DFT results

1. orthorhombic Rb2Ag2SnSe4 (Ibam): r2SCAN+rVV10 cell volume V 1038 Å³, number of atoms in the cell 36
2. hexagonal SnO2 (P63/mmc): MACE-MPA-0 (machine-learned potential) unit cell volume (Z = 4) 360.3 Å³